Crystal; Symmetry; Case; Functional; Result
ZnSeF; C2; +0.8% biaxial strain in the (001) plane; hybrid DFT (HSE06); "longest F bond length in the first coordination shell 1.943 angstrom; lattice strain perpendicular to the (001) planes -0.315 %"
ZnAs₂F₁₂; P-1, triclinic; -; r2SCAN+D3(BJ); longest F bond length in the first coordination shell 2.035 angstrom